r²SCAN+SOC predicts that FeC2 (Pmmn) (remark: another spin order may be lower) has a net magnetic moment of 1.91 μB per formula unit.
PBE+U gives trigonal LiCrVF₆ (P312, #149) a net magnetic moment of 6.00 μB per formula unit.
DFT (LDA) predicts that Mn2Se3 (P21/m) (remark: another spin order may be lower) has a net magnetic moment of 7.30 μB per formula unit.
DFT-PBE predicts that tetragonal LiSmOSe (P4/nmm, #129) (remark: 4f moments left out) has a net magnetic moment of 0.00 μB per formula unit.
DFT-r2SCAN gives rhombohedral Zr₃CrSe₆ (R-3, #148) (remark: another spin order may be lower) a net magnetic moment of 4.23 μB per formula unit.
DFT-r2SCAN gives tetragonal MnCdNi₂ (I4/mmm, #139) a net magnetic moment of 0.00 μB per formula unit.
DFT-r2SCAN gives orthorhombic BaCo₂Ge₂ (Fddd, #70) a net magnetic moment of 0.00 μB per formula unit.
DFT-r2SCAN gives tetragonal Cu₂Ga₃AsSe₂S₂ (I-4m2, #119) a net magnetic moment of 0.00 μB per formula unit.
PBEsol+U gives RuCuC5N6O (I4mm) (remark: another spin order may be lower) a net magnetic moment of 1.00 μB per formula unit.
DFT-r2SCAN gives tetragonal Sc₂Ru (I4/mcm, #140) a net magnetic moment of 0.00 μB per formula unit.
DFT-PBEsol gives cubic perovskite CaFeO3 (Pm-3m) a net magnetic moment of 3.33 μB per formula unit.
DFT-r2SCAN predicts that AlF3 (P42/mnm) has a net magnetic moment of 0.00 μB per formula unit.
DFT-r2SCAN predicts that orthorhombic PbHfO₄ (Cmmm, #65) has a net magnetic moment of 0.00 μB per formula unit.
DFT-r2SCAN predicts that monoclinic Pt₂InSbSe₂ (P2₁, #4) has a net magnetic moment of 0.00 μB per formula unit.
DFT-PBE predicts that tetragonal La₄Mn₂FeCoSn₄ (I-42m, #121) (remark: another spin order may be lower) has a net magnetic moment of 10.18 μB per formula unit.
DFT-r2SCAN gives CsRe(PO4)2 (P-3) a net magnetic moment of 0.00 μB per formula unit.
DFT (LDA) gives A-type holmia (remark: not the ground state) a net magnetic moment of 8.0 μB per formula unit.
r²SCAN+rVV10 predicts that rutile germanium oxide has a net magnetic moment of 0.00 μB per formula unit.
DFT-r2SCAN gives monoclinic Lu₁₆Zr₁₅SiO₅₆ (Cm, #8) a net magnetic moment of 0.00 μB per formula unit.
DFT-r2SCAN predicts that orthorhombic NdRh₃Si₂ (Imma, #74) (remark: 4f moments left out) has a net magnetic moment of 0.00 μB per formula unit.
DFT-r2SCAN predicts that CaAu2 (I4/mmm) has a net magnetic moment of 0.00 μB per formula unit.
DFT-PBEsol gives Sn2BiTe (R-3m) a net magnetic moment of 0.00 μB per formula unit.
DFT-r2SCAN predicts that monoclinic Sr₂Zn₃Si (Cm, #8) has a net magnetic moment of 0.00 μB per formula unit.
DFT (LDA) gives rhombohedral NiFe₃ (R-3m, #166) a net magnetic moment of 7.96 μB per formula unit.
DFT-r2SCAN predicts that hexagonal YRh₄Al₆ (P-6m2, #187) has a net magnetic moment of 0.00 μB per formula unit.
r²SCAN+rVV10 gives tetragonal Hf₆Ga₃Ge₅Si₂Te₂ (I-4m2, #119) a net magnetic moment of 0.00 μB per formula unit.
DFT-r2SCAN gives orthorhombic YIr₃GaSi (Imma, #74) a net magnetic moment of 0.00 μB per formula unit.
r²SCAN+U gives monoclinic Cu₂MoO₅ (C2/m, #12) a net magnetic moment of 0.00 μB per formula unit.
HSEsol gives orthorhombic Cs₂HgPt₂Se₄ (Fmmm, #69) a net magnetic moment of 0.00 μB per formula unit.
DFT-r2SCAN gives half-Heusler NiMnSb (F-43m, #216) a net magnetic moment of 4.05 μB per formula unit.
DFT-r2SCAN predicts that tetragonal PbLa₂O₂ (I4/mmm, #139) has a net magnetic moment of 0.00 μB per formula unit.
DFT-PBEsol gives MnPb (Pm-3m) (remark: another spin order may be lower) a net magnetic moment of 3.82 μB per formula unit.